With MS2, we obtain for cubic ZnIn2S4 (space group Fd-3m) a volume of the unit cell of 1198 Å³, a number of atoms in the cell of 56 and a volume per atom of 21.40 Å³.

Calculations on ordered Sn₀.₄Si₀.₆ (space group C2/m) with r2SCAN yield a volume of the unit cell of 506.5 Å³, a number of atoms in the cell of 20 and a volume per atom of 25.32 Å³.

With optB86b-vdW, we obtain for BiGaO₃ (space group Cm) a volume of the unit cell of 131.5 Å³, a number of formula units Z of 2 and a volume per atom of 13.15 Å³.

With PBEsol, we obtain for HfTiSi2 (space group P4/mmm) a volume of the unit cell of 69.60 Å³, a number of atoms in the cell of 4 and a volume per atom of 17.40 Å³.

With LDA, we obtain for Cu₂GeSe₂Te (space group Imm2) a volume of the unit cell of 266.1 Å³ and a number of atoms in the cell of 12.

With HSE06, we obtain for BaMg₂P₂ (space group I4/mmm) a volume of the unit cell (Z = 2) of 238.8 Å³.

Calculations on Nb₂Ni₃P₄ (space group P2₁/m) with r²SCAN+rVV10 yield a volume of the unit cell (Z = 2) of 248.4 Å³ and a volume per atom of 13.80 Å³.

With PBEsol, we obtain for K₄ZnAsP (space group R3m) a volume of the unit cell (hexagonal axes, 21 atoms) of 723.7 Å³.

Calculations on Ta₂NbW₈ (space group C2/m) with PBEsol yield a volume of the unit cell of 355.0 Å³ and a number of formula units Z of 2.

Calculations on Cs2LiEuCl6 (space group Fm-3m) with r²SCAN+rVV10 yield a volume of the unit cell of 1144 Å³, a number of atoms in the cell of 40 and a volume per atom of 28.60 Å³.

With PBEsol, we obtain for Fe₂CoPt (space group P6̄m2) a volume of the unit cell (4 atoms) of 49.22 Å³ and a volume per atom of 12.30 Å³.

With r2SCAN, we obtain for TiNb₂Mo₂Tc₂ (space group I4/mmm) a volume of the unit cell of 221.8 Å³ and a number of atoms in the cell of 14.

With r2SCAN, we obtain for titanite-type CaSi₂O₅ (space group C2/c) a volume of the unit cell of 322.4 Å³ and a number of formula units Z of 4.

Calculations on carbon disulfide (CS₂) (space group Cmce) with PET-OMat-S+D3(BJ) (machine-learned potential) yield a volume of the unit cell (12 atoms) of 307.8 Å³.

With MACE-MPA-0 (machine-learned potential), we obtain for Mg₃ZnS₃Te (space group Amm2) a volume of the unit cell of 399.0 Å³ and a number of formula units Z of 2.

Calculations on Ti₅N₂ (space group C2/c) with r2SCAN yield a volume of the unit cell of 367.6 Å³ and a number of atoms in the cell of 28.

With r2SCAN, we obtain for Pd₈Au₃ (space group C2/m) a volume of the unit cell (22 atoms) of 343.5 Å³ and a volume per atom of 15.61 Å³.

Calculations on YMgB (space group P3̄m1) with r2SCAN yield a volume of the unit cell (Z = 2) of 116.2 Å³.

With r2SCAN, we obtain for Ag4Hg2SiGeS8 (space group Pm) a volume of the unit cell of 363.8 Å³, a number of formula units Z of 1 and a volume per atom of 22.74 Å³.

With r²SCAN+D3(BJ)-ATM+SOC, we obtain for ordered Ta₀.₅Nb₁.₅Au (space group Amm2) a volume of the unit cell of 208.5 Å³ and a number of atoms in the cell of 12.

Calculations on In2GaAs2Sb (space group P1) with PBEsol yield a volume of the unit cell (Z = 1) of 169.2 Å³ and a volume per atom of 28.21 Å³.

With PBE, we obtain for Mg₂TiGeO₆ (space group R3) a volume of the unit cell (hexagonal axes) of 314.8 Å³ and a number of formula units Z of 3.

Calculations on SbGa₃P₄ (space group P3m1) with PBEsol yield a volume of the unit cell (Z = 1) of 178.3 Å³.

With rev-vdW-DF2, we obtain for tetragonal GeS2 (space group I-42d) a volume of the unit cell (12 atoms) of 280.9 Å³ and a volume per atom of 23.41 Å³.

With PBEsol, we obtain for ReSTe (space group F4̄3m) a volume of the unit cell (Z = 16) of 1008 Å³.

With r2SCAN, we obtain for TiAlSi (space group Cmcm) a volume of the unit cell of 178.4 Å³, a number of atoms in the cell of 12 and a volume per atom of 14.87 Å³.

Calculations on Be2SnGeP4 (space group I-4) with r2SCAN yield a volume of the unit cell of 299.6 Å³, a number of atoms in the cell of 16 and a volume per atom of 18.72 Å³.

With HSE06, we obtain for Ti₈Co₃Ni (space group C2/m) (remark: doubtful) a volume of the unit cell (Z = 2) of 354.0 Å³ and a volume per atom of 14.75 Å³.

With r2SCAN, we obtain for Cu₂MnSn (space group Fm3̄m) a volume of the unit cell of 238.6 Å³ and a number of formula units Z of 4.

With SCC-DFTB (tight binding), we obtain for Ag (space group Fm-3m) a volume of the unit cell (4 atoms) of 77.06 Å³.

With r2SCAN, we obtain for CaHf₆TiCo₆PtSb₇As (space group R3m) a volume of the unit cell (hexagonal axes) of 1326 Å³ and a number of atoms in the cell of 69.

Calculations on WAlS₄ (space group C2/m) with rev-vdW-DF2 yield a volume of the unit cell (Z = 4) of 441.9 Å³.